Simulation summary

According to DFT-r2SCAN, rhombohedral CsRb2KAu4 (R-3m, no. 166) has an absolute value of eQV_zz/h at the rubidium nucleus of 1.02 MHz, a highest pure quadrupole resonance frequency of rubidium of 0.512 MHz, an electric field gradient V_zz at K of -0.124 ×10²¹ V/m², a K-site field-gradient asymmetry parameter of 0.00, an absolute value of eQV_zz/h at the potassium nucleus of 0.181 MHz and a highest pure quadrupole resonance frequency of potassium of 0.090 MHz.
According to DFT-r2SCAN, BaLa2TiN4 (Cmcm) has an absolute value of eQV_zz/h at the lanthanum nucleus of 4.44 MHz, a highest pure quadrupole resonance frequency of lanthanum of 0.879 MHz, an electric field gradient V_zz at Ti of 4.38 ×10²¹ V/m², a Ti-site field-gradient asymmetry parameter of 0.24, an absolute value of eQV_zz/h at the titanium nucleus of 26.1 MHz and a highest pure quadrupole resonance frequency of titanium of 5.57 MHz.
According to DFT-r2SCAN, LaPdAgSn2 (I-4m2) has an absolute value of eQV_zz/h at the palladium nucleus of 13.4 MHz, a highest pure quadrupole resonance frequency of palladium of 4.01 MHz, an electric field gradient V_zz at Ag of -0.93 ×10²¹ V/m², an Ag-site field-gradient asymmetry parameter of 0.00, an electric field gradient V_zz at Sn of 9.77 ×10²¹ V/m² and a Sn-site field-gradient asymmetry parameter of 0.22.
At the r²SCAN+rVV10 level, C26H32Cl2MnN4O2 (P-1) shows an absolute value of eQV_zz/h at the oxygen nucleus of 7.89 MHz, a highest pure quadrupole resonance frequency of oxygen of 2.18 MHz, an electric field gradient V_zz at Cl of 3.16 ×10²¹ V/m², a Cl-site field-gradient asymmetry parameter of 0.89, an absolute value of eQV_zz/h at the chlorine nucleus of 6.25 MHz and a highest pure quadrupole resonance frequency of chlorine of 3.51 MHz.
According to DFT-r2SCAN, tetragonal Ti2PdZn5 (I4/mmm, no. 139) has an absolute value of eQV_zz/h at the palladium nucleus of 37.2 MHz and a highest pure quadrupole resonance frequency of palladium of 11.2 MHz.
According to DFT-r2SCAN, tetragonal Mn2CoAl3 (P4/mmm, no. 123) has an absolute value of eQV_zz/h at the cobalt nucleus of 16.2 MHz and a highest pure quadrupole resonance frequency of cobalt of 3.46 MHz.
At the DFT-r2SCAN level, rhombohedral Zn2GaCr3Se8 (R-3m, no. 166) shows an absolute value of eQV_zz/h at the gallium nucleus of 1.83 MHz, a highest pure quadrupole resonance frequency of gallium of 0.915 MHz, an electric field gradient V_zz at Cr of 0.85 ×10²¹ V/m², a Cr-site field-gradient asymmetry parameter of 0.93, an absolute value of eQV_zz/h at the chromium nucleus of 3.08 MHz and a highest pure quadrupole resonance frequency of chromium of 1.75 MHz.
According to r²SCAN+rVV10, monoclinic Cs3RbCu2P2 (Pm, no. 6) has an absolute value of eQV_zz/h at the copper nucleus of 57.5 MHz and a highest pure quadrupole resonance frequency of copper of 28.8 MHz.
At the DFT-r2SCAN level, tetragonal HfTiFe2Co2Al2 (P-4m2, no. 115) shows an absolute value of eQV_zz/h at the titanium nucleus of 0.655 MHz, a highest pure quadrupole resonance frequency of titanium of 0.140 MHz, an electric field gradient V_zz at Fe of -0.31 ×10²¹ V/m², a Fe-site field-gradient asymmetry parameter of 0.76, an electric field gradient V_zz at Co of -0.126 ×10²¹ V/m² and a Co-site field-gradient asymmetry parameter of 0.05.
According to DFT-r2SCAN, trigonal CdSbAsO6 (P-31c, no. 163) has an absolute value of eQV_zz/h at the oxygen nucleus of 7.16 MHz and a highest pure quadrupole resonance frequency of oxygen of 2.01 MHz.
According to r²SCAN+U+rVV10, Li2CuPuCl8 (P-1) has an absolute value of eQV_zz/h at the copper nucleus of 80.4 MHz and a highest pure quadrupole resonance frequency of copper of 40.2 MHz.
According to DFT-r2SCAN, tau-MnAl (P4/mmm, no. 123) has an absolute value of eQV_zz/h at the aluminum nucleus of 2.81 MHz and a highest pure quadrupole resonance frequency of aluminum of 0.843 MHz.
At the DFT-r2SCAN level, orthorhombic CaNiAl (Pbcm, no. 57) shows an absolute value of eQV_zz/h at the nickel nucleus of 8.39 MHz, a highest pure quadrupole resonance frequency of nickel of 4.47 MHz, an electric field gradient V_zz at Al of -2.31 ×10²¹ V/m², an Al-site field-gradient asymmetry parameter of 0.70, an absolute value of eQV_zz/h at the aluminum nucleus of 8.17 MHz and a highest pure quadrupole resonance frequency of aluminum of 2.27 MHz.
According to DFT-r2SCAN, trigonal Y2RhZn6 (P-3m1, no. 164) has an absolute value of eQV_zz/h at the zinc nucleus of 9.50 MHz and a highest pure quadrupole resonance frequency of zinc of 2.84 MHz.
At the DFT-r2SCAN level, hexagonal NaEuPt2P2 (P63/mmc, no. 194) shows an absolute value of eQV_zz/h at the europium nucleus of 54.3 MHz and a highest pure quadrupole resonance frequency of europium of 16.3 MHz.
At the r²SCAN+U level, tetragonal Cs2SrU2O7 (I4/mmm, no. 139) shows an absolute value of eQV_zz/h at the strontium nucleus of 4.19 MHz and a highest pure quadrupole resonance frequency of strontium of 0.699 MHz.
According to DFT-r2SCAN, hexagonal ScAuGe (P63mc, no. 186) has an absolute value of eQV_zz/h at the germanium nucleus of 27.7 MHz and a highest pure quadrupole resonance frequency of germanium of 4.61 MHz.
According to r²SCAN+rVV10, triclinic C22H27CoO6Ti (P1, no. 1) has an absolute value of eQV_zz/h at the cobalt nucleus of 6.78 MHz and a highest pure quadrupole resonance frequency of cobalt of 1.45 MHz.
At the DFT-r2SCAN level, Bi2MgTiO6 (P21/c) shows an absolute value of eQV_zz/h at the magnesium nucleus of 1.42 MHz, a highest pure quadrupole resonance frequency of magnesium of 0.394 MHz, an electric field gradient V_zz at Ti of 0.47 ×10²¹ V/m², a Ti-site field-gradient asymmetry parameter of 0.48, an absolute value of eQV_zz/h at the titanium nucleus of 2.79 MHz and a highest pure quadrupole resonance frequency of titanium of 0.582 MHz.
According to r²SCAN+rVV10, hexagonal BaCuSb (P-6m2, no. 187) has an absolute value of eQV_zz/h at the copper nucleus of 51.6 MHz, a highest pure quadrupole resonance frequency of copper of 25.8 MHz, an electric field gradient V_zz at Sb of -7.92 ×10²¹ V/m², a Sb-site field-gradient asymmetry parameter of 0.00, an absolute value of eQV_zz/h at the antimony nucleus of 104 MHz and a highest pure quadrupole resonance frequency of antimony of 31.2 MHz.
According to DFT-r2SCAN, trigonal Sr2MgH6 (P-3m1, no. 164) has an absolute value of eQV_zz/h at the magnesium nucleus of 4.31 MHz, a highest pure quadrupole resonance frequency of magnesium of 1.29 MHz, an electric field gradient V_zz at H of 0.31 ×10²¹ V/m², a H-site field-gradient asymmetry parameter of 0.07, an absolute value of eQV_zz/h at the hydrogen nucleus of 0.021 MHz and a highest pure quadrupole resonance frequency of hydrogen of 0.016 MHz.
According to DFT-r2SCAN, rhombohedral Hf2InB (R-3m, no. 166) has an absolute value of eQV_zz/h at the indium nucleus of 525 MHz, a highest pure quadrupole resonance frequency of indium of 87.5 MHz, an electric field gradient V_zz at B of 0.14 ×10²¹ V/m², a B-site field-gradient asymmetry parameter of 0.00, an absolute value of eQV_zz/h at the boron nucleus of 0.139 MHz and a highest pure quadrupole resonance frequency of boron of 0.069 MHz.
According to r²SCAN+rVV10, RbAgThCl6 (P-31c) has an absolute value of eQV_zz/h at the chlorine nucleus of 6.77 MHz and a highest pure quadrupole resonance frequency of chlorine of 3.39 MHz.
According to DFT-r2SCAN, trigonal ScZrCSe (P-3m1, no. 164) has an absolute value of eQV_zz/h at the zirconium nucleus of 3.41 MHz, a highest pure quadrupole resonance frequency of zirconium of 1.02 MHz, an electric field gradient V_zz at Se of 6.26 ×10²¹ V/m² and a Se-site field-gradient asymmetry parameter of 0.00.
According to DFT-r2SCAN, CaSbF5 (C2/c) has an absolute value of eQV_zz/h at the antimony nucleus of 143 MHz and a highest pure quadrupole resonance frequency of antimony of 40.5 MHz.
At the r²SCAN+rVV10 level, rhombohedral CsScTeSe (R3m, no. 160) shows an absolute value of eQV_zz/h at the scandium nucleus of 0.666 MHz, a highest pure quadrupole resonance frequency of scandium of 0.143 MHz, an electric field gradient V_zz at Te of -0.30 ×10²¹ V/m², a Te-site field-gradient asymmetry parameter of 0.00, an electric field gradient V_zz at Se of -1.90 ×10²¹ V/m² and a Se-site field-gradient asymmetry parameter of 0.00.
At the DFT-r2SCAN level, hexagonal Zr5Al3S (P63/mcm, no. 193) shows an absolute value of eQV_zz/h at the sulfur nucleus of 5.10 MHz and a highest pure quadrupole resonance frequency of sulfur of 2.55 MHz.
At the DFT-r2SCAN level, monoclinic LaHgO2Br (P21/m, no. 11) shows an absolute value of eQV_zz/h at the bromine nucleus of 73.7 MHz and a highest pure quadrupole resonance frequency of bromine of 37.6 MHz.
At the DFT-r2SCAN level, tetragonal Hf2Ru5GaB2 (P4/mbm, no. 127) shows an absolute value of eQV_zz/h at the gallium nucleus of 13.5 MHz, a highest pure quadrupole resonance frequency of gallium of 6.74 MHz, an electric field gradient V_zz at B of 0.16 ×10²¹ V/m², a B-site field-gradient asymmetry parameter of 0.15, an absolute value of eQV_zz/h at the boron nucleus of 0.153 MHz and a highest pure quadrupole resonance frequency of boron of 0.077 MHz.
According to DFT-r2SCAN, orthorhombic ZrNiAl2 (Pnma, no. 62) has an absolute value of eQV_zz/h at the nickel nucleus of 17.5 MHz, a highest pure quadrupole resonance frequency of nickel of 8.80 MHz, an electric field gradient V_zz at Al of 1.44 ×10²¹ V/m², an Al-site field-gradient asymmetry parameter of 0.47, an absolute value of eQV_zz/h at the aluminum nucleus of 5.12 MHz and a highest pure quadrupole resonance frequency of aluminum of 1.48 MHz.
According to r²SCAN+rVV10, monoclinic BiIn2GaSe6 (C2/c, no. 15) has an absolute value of eQV_zz/h at the indium nucleus of 238 MHz, a highest pure quadrupole resonance frequency of indium of 38.7 MHz, an electric field gradient V_zz at Ga of -4.56 ×10²¹ V/m², a Ga-site field-gradient asymmetry parameter of 0.75, an absolute value of eQV_zz/h at the gallium nucleus of 18.9 MHz and a highest pure quadrupole resonance frequency of gallium of 10.3 MHz.
At the DFT-r2SCAN level, rhombohedral Zr2CrCo3 (R-3m, no. 166) shows an absolute value of eQV_zz/h at the chromium nucleus of 11.1 MHz, a highest pure quadrupole resonance frequency of chromium of 5.53 MHz, an electric field gradient V_zz at Co of -5.84 ×10²¹ V/m², a Co-site field-gradient asymmetry parameter of 0.06, an absolute value of eQV_zz/h at the cobalt nucleus of 59.3 MHz and a highest pure quadrupole resonance frequency of cobalt of 12.7 MHz.